DFT results

compound, space group, functional, remark, result, expt.
Be2SnGeAs4, I-4, r²SCAN, -, lattice thermal conductivity along a at 300 K by the Boltzmann equation in r2SCAN 31.96 W/(m K); lattice thermal conductivity along b at 300 K by the Boltzmann equation in r2SCAN 31.96 W/(m K); lattice thermal conductivity along c at 300 K by the Boltzmann equation in r2SCAN 26.80 W/(m K); free path beyond which half of the heat is carried at 300 K by the Boltzmann equation in r2SCAN 292.9 nm; mean lattice thermal conductivity with one isotope of each element at 300 K by the Boltzmann equation in r2SCAN 31.89 W/(m K); share of the heat-carrying phonons' scattering that is by four-phonon collisions at 300 K by the Boltzmann equation in r2SCAN 5.7 %, -
zinc-blende AlSb, -, r²SCAN+rVV10, -, lattice thermal conductivity along a at 300 K by the Boltzmann equation in r2SCAN 56.39 W/(m K); lattice thermal conductivity along b at 300 K by the Boltzmann equation in r2SCAN 56.39 W/(m K); lattice thermal conductivity along c at 300 K by the Boltzmann equation in r2SCAN 56.39 W/(m K); free path beyond which half of the heat is carried at 300 K by the Boltzmann equation in r2SCAN 326.6 nm; mean lattice thermal conductivity with one isotope of each element at 300 K by the Boltzmann equation in r2SCAN 58.80 W/(m K); share of the heat-carrying phonons' scattering that is by four-phonon collisions at 300 K by the Boltzmann equation in r2SCAN 21.0 %, "thermal conductivity = 0.56 W/(cm K), thermal conductivity = 60 W/(m K) (sphalerite, 300 K)"
Cs4ZnBeSn2Te8, P4_2/nnm, r²SCAN+rVV10, -, lattice thermal conductivity along a at 300 K by the Boltzmann equation in r2SCAN 0.70 W/(m K); lattice thermal conductivity along b at 300 K by the Boltzmann equation in r2SCAN 0.70 W/(m K); lattice thermal conductivity along c at 300 K by the Boltzmann equation in r2SCAN 1.61 W/(m K); free path beyond which half of the heat is carried at 300 K by the Boltzmann equation in r2SCAN 17.3 nm; mean lattice thermal conductivity with one isotope of each element at 300 K by the Boltzmann equation in r2SCAN 1.02 W/(m K); share of the heat-carrying phonons' scattering that is by four-phonon collisions at 300 K by the Boltzmann equation in r2SCAN 10.4 %, -
Ca3IrO6, R-3, r²SCAN, without scattering by spins, lattice thermal conductivity along a at 300 K by the Boltzmann equation in r2SCAN 7.72 W/(m K); lattice thermal conductivity along b at 300 K by the Boltzmann equation in r2SCAN 7.72 W/(m K); lattice thermal conductivity along c at 300 K by the Boltzmann equation in r2SCAN 7.08 W/(m K); mean lattice thermal conductivity with one isotope of each element at 300 K by the Boltzmann equation in r2SCAN 7.53 W/(m K); lattice thermal conductivity in its best direction at 300 K by the Boltzmann equation in r2SCAN 7.72 W/(m K), -
In2SbP, I-42d, r²SCAN+rVV10, -, lattice thermal conductivity along a at 300 K by the Boltzmann equation in r2SCAN 13.65 W/(m K); lattice thermal conductivity along b at 300 K by the Boltzmann equation in r2SCAN 13.65 W/(m K); lattice thermal conductivity along c at 300 K by the Boltzmann equation in r2SCAN 12.87 W/(m K); free path beyond which half of the heat is carried at 300 K by the Boltzmann equation in r2SCAN 391.2 nm; mean lattice thermal conductivity with one isotope of each element at 300 K by the Boltzmann equation in r2SCAN 13.43 W/(m K); share of the heat-carrying phonons' scattering that is by four-phonon collisions at 300 K by the Boltzmann equation in r2SCAN 16.5 %, -
BeSeO4, C222_1, r²SCAN+rVV10, -, lattice thermal conductivity along a at 300 K by the Boltzmann equation in r2SCAN 6.59 W/(m K); lattice thermal conductivity along b at 300 K by the Boltzmann equation in r2SCAN 6.05 W/(m K); lattice thermal conductivity along c at 300 K by the Boltzmann equation in r2SCAN 8.20 W/(m K); free path beyond which half of the heat is carried at 300 K by the Boltzmann equation in r2SCAN 28.6 nm; mean lattice thermal conductivity with one isotope of each element at 300 K by the Boltzmann equation in r2SCAN 6.99 W/(m K); share of the heat-carrying phonons' scattering that is by four-phonon collisions at 300 K by the Boltzmann equation in r2SCAN 26.5 %, -
P4S6, P21/c, r²SCAN+rVV10, -, lattice thermal conductivity along a at 300 K by the Boltzmann equation in r2SCAN 0.61 W/(m K); lattice thermal conductivity along b at 300 K by the Boltzmann equation in r2SCAN 0.48 W/(m K); lattice thermal conductivity along c at 300 K by the Boltzmann equation in r2SCAN 0.63 W/(m K); free path beyond which half of the heat is carried at 300 K by the Boltzmann equation in r2SCAN 11.5 nm; mean lattice thermal conductivity with one isotope of each element at 300 K by the Boltzmann equation in r2SCAN 0.57 W/(m K); share of the heat-carrying phonons' scattering that is by four-phonon collisions at 300 K by the Boltzmann equation in r2SCAN 13.0 %, -
La3YO6, Ia-3, r²SCAN, -, lattice thermal conductivity along a at 300 K by the Boltzmann equation in r2SCAN 6.42 W/(m K); lattice thermal conductivity along b at 300 K by the Boltzmann equation in r2SCAN 6.42 W/(m K); lattice thermal conductivity along c at 300 K by the Boltzmann equation in r2SCAN 6.42 W/(m K); free path beyond which half of the heat is carried at 300 K by the Boltzmann equation in r2SCAN 87.9 nm; mean lattice thermal conductivity with one isotope of each element at 300 K by the Boltzmann equation in r2SCAN 6.42 W/(m K); share of the heat-carrying phonons' scattering that is by four-phonon collisions at 300 K by the Boltzmann equation in r2SCAN 3.0 %, -
Na2ZnSe2, Ibam, r²SCAN+rVV10, -, lattice thermal conductivity along a at 300 K by the Boltzmann equation in r2SCAN 1.54 W/(m K); lattice thermal conductivity along b at 300 K by the Boltzmann equation in r2SCAN 1.04 W/(m K); lattice thermal conductivity along c at 300 K by the Boltzmann equation in r2SCAN 1.34 W/(m K); free path beyond which half of the heat is carried at 300 K by the Boltzmann equation in r2SCAN 16.6 nm; mean lattice thermal conductivity with one isotope of each element at 300 K by the Boltzmann equation in r2SCAN 1.31 W/(m K); share of the heat-carrying phonons' scattering that is by four-phonon collisions at 300 K by the Boltzmann equation in r2SCAN 15.2 %, -
Hg2GeS4, I-42m, r²SCAN, -, lattice thermal conductivity along a at 300 K by the Boltzmann equation in r2SCAN 0.60 W/(m K); lattice thermal conductivity along b at 300 K by the Boltzmann equation in r2SCAN 0.60 W/(m K); lattice thermal conductivity along c at 300 K by the Boltzmann equation in r2SCAN 0.67 W/(m K); free path beyond which half of the heat is carried at 300 K by the Boltzmann equation in r2SCAN 23.2 nm; mean lattice thermal conductivity with one isotope of each element at 300 K by the Boltzmann equation in r2SCAN 0.63 W/(m K); share of the heat-carrying phonons' scattering that is by four-phonon collisions at 300 K by the Boltzmann equation in r2SCAN 35.7 %, -
Ca2V2O7, P-1, r²SCAN, -, lattice thermal conductivity along a at 300 K by the Boltzmann equation in r2SCAN 2.76 W/(m K); lattice thermal conductivity along b at 300 K by the Boltzmann equation in r2SCAN 2.28 W/(m K); lattice thermal conductivity along c at 300 K by the Boltzmann equation in r2SCAN 2.14 W/(m K); free path beyond which half of the heat is carried at 300 K by the Boltzmann equation in r2SCAN 9.1 nm; mean lattice thermal conductivity with one isotope of each element at 300 K by the Boltzmann equation in r2SCAN 2.46 W/(m K); share of the heat-carrying phonons' scattering that is by four-phonon collisions at 300 K by the Boltzmann equation in r2SCAN 12.4 %, -